First-principles data

Calculations on Ge<sub>24</sub>PN<sub>31</sub> (No. 160) with r2SCANh yield a net moment of 0.00 μB per formula unit.